When CaK2Se4Zn2 (C2/m) is calculated with r2SCAN+rVV10, the atomic volume is 26.2 Å³/atom.